Computed values

SnMg3K2P4 [No. 21] was studied in PBEsol, where its unit-cell volume equals 503.9 Å³ and its number of formula units Z equals 2.
TiZrHf2O8 [No. 25] was studied in MACE-MPA-0 (machine-learned potential), where its volume of the unit cell equals 133.9 Å³, its number of formula units Z equals 1 and its volume per atom equals 11.16 Å³.
Ga2Ni4FeMn [No. 123] was studied in r2SCAN, where its conventional cell volume equals 94.53 Å³, its number of formula units Z equals 1 and its volume per atom equals 11.82 Å³.
Within r2SCAN+D3(BJ), Ga2Ru4Sc5Hf [No. 139] is found to have a unit-cell volume (Z = 2) of 405.0 Å³.
ZnHgMgTe3 [No. 44] was studied in SevenNet-l3i5+D3(BJ) (machine-learned potential), where its unit-cell volume (12 atoms) equals 385.8 Å³.
Hg3K6O [No. 12] was studied in r2SCAN, where its unit cell volume (20 atoms) equals 742.2 Å³.
Within r2SCAN, β-CuRbC2 is found to have a cell volume V (4 atoms) of 99.62 Å³ and a volume per atom of 24.91 Å³.
Within PBEsol, Tl3Co2Mn [No. 123] is found to have a conventional cell volume of 99.13 Å³, a number of atoms in the cell of 6 and a volume per atom of 16.52 Å³.
Within r2SCAN, MgScGe [No. 62] is found to have a volume of the conventional unit cell of 234.2 Å³, a number of formula units Z of 4 and a volume per atom of 19.52 Å³.
LaBa2As2 [No. 166] was studied in r2SCAN+rVV10, where its volume of the conventional unit cell (hexagonal axes, 15 atoms) equals 628.6 Å³.
Within r2SCAN, BeZrB [No. 194] is found to have a unit cell volume (Z = 2) of 70.38 Å³.
AlPd3 [No. 65] was studied in r2SCAN, where its cell volume equals 116.6 Å³ and its number of atoms in the cell equals 8.